Within DFT-r2SCAN, GdYbAgS3 (space group C2/m) is found to have a magnetic moment of 0.00 μB/formula unit.